DFT results

We ran GGA-PBEsol on Fe3InSn2 [P6/mmm] (remark: not the ground state) and found that its unit cell volume (Z = 1) is 102.8 Å³.
We ran r²SCAN on RbBaScWO6 [F-43m] and found that its unit cell volume (Z = 4) is 541.2 Å³.
We ran r²SCAN on MgAgIn14 [P4/mmm] and found that its unit cell volume is 401.0 Å³ and its number of formula units Z is 1.
When MoCdInF6 [P312] is calculated with DFT-LDA (remark: doubtful: it relaxed to a cell whose proportions differ from the given one's by over 8%), the unit cell volume (Z = 1) is 146.5 Å³.
When FeCo3Ni2 [Cmmm] is calculated with r²SCAN, the unit cell volume is 130.5 Å³ and the number of formula units Z is 2.
When Sc4MgAs4Te [P4/nmm] is calculated with r2SCAN+rVV10, the unit cell volume is 429.4 Å³ and the number of formula units Z is 2.
We ran GGA-PBEsol on LaY2H6F3 [R-3m] and found that its unit cell volume (hexagonal axes) is 531.4 Å³ and its number of formula units Z is 3.
When YScAl2O6 [P21/c] is calculated with GGA-PBE, the unit cell volume is 230.9 Å³, the number of atoms in the cell is 20 and the volume per atom is 11.54 Å³.
When Ba2ZnGe2S7 [P-421m] is calculated with r2SCAN+rVV10, the unit cell volume (24 atoms) is 642.7 Å³ and the volume per atom is 26.78 Å³.
We ran SevenNet-0 (machine-learned potential) on BaPb3Al2Ta2O12 [I4mm] and found that its unit cell volume (Z = 2) is 509.3 Å³.
When MgPtAsO6 [P-31c] is calculated with r²SCAN, the unit cell volume is 188.8 Å³, the number of formula units Z is 2 and the volume per atom is 10.49 Å³.
We ran r²SCAN on Cu2IrAl3 [P4/mmm] and found that its unit cell volume is 78.55 Å³, its number of atoms in the cell is 6 and its volume per atom is 13.09 Å³.